Calculated properties

Compound & Symmetry & Method & Remark & Total magnetic moment [μB per formula unit] \\
\hline
Cs3Li2In3Br12 & Pm & r²SCAN & - & 0.00 \\
orthorhombic NiFe$_{2}$B & Pnma & GGA-PBEsol & - & 3.85 \\
Fe6CoPt & P4/mmm & GGA-PBEsol & - & 18.08 \\
beryl (Be$_{3}$Al$_{2}$Si$_{6}$O$_{18}$) & - & r²SCAN & - & 0.00 \\
CuZn4O5 & Immm & AM05 & another spin order may be lower & 0.65 \\
Zn2MnF6 & R3 & r²SCAN+U & - & 5.00 \\
tetragonal potassium niobate & - & r²SCAN+rVV10 & - & 0.00 \\
orthorhombic Pd$_{4}$Gd$_{2}$SiGe$_{3}$ & Amm2 & HISS & another spin order may be lower & 14.32 \\
Mg29Zn8Sc2O40 & Pmm2 & r²SCAN & - & 0.00 \\
orthorhombic NiZnRbF$_{6}$ & Imma & PBE+U & - & 0.00 \\
Ti3Au2C2Sb & R3m & r²SCAN & - & 0.00 \\
orthorhombic Sc$_{3}$CP & Cmcm & r²SCAN & - & 0.00 \\
rhombohedral UCuN$_{2}$ & R$\bar{3}$m & r²SCAN & - & 0.00 \\
triclinic TcSi$_{24}$O$_{47}$ & P1 & r²SCAN & the magnetic order is undecided & 3.00 \\
triclinic FeK$_{6}$Si$_{2}$O$_{8}$ & P$\bar{1}$ & r²SCAN & another spin order may be lower & 3.99 \\
orthorhombic TiScY$_{2}$Ge$_{2}$ & Cmcm & r²SCAN & - & 2.95 \\
trigonal In$_{2}$Bi$_{2}$Te$_{5}$ & P$\bar{3}$m1 & r²SCAN+rVV10 & - & 0.00 \\
orthorhombic Zr3AuN2 & Cmcm, orthorhombic & r²SCAN & - & 0.00 \\
Sc2Hf2ZrPt5 & P4/mmm & r²SCAN & - & 0.00 \\
MoFe2Al & Fm-3m & r²SCAN & not the ground state; doubtful & 3.35 \\
hexagonal SnAgDy & P6$_{3}$mc & HSE & other calculations of this phase find no net moment & 4.72 \\
MnCo & P4/mmm & GGA-PBEsol & other calculations of this phase find no net moment & 0.74 \\
melilite CoSr$_{2}$Si$_{2}$O$_{7}$ & - & r²SCAN+U & - & 0.00 \\
cubic MnRu$_{2}$Ge & Fm$\bar{3}$m & r²SCAN+D3 & in its own antiferromagnetic order & 0.00 \\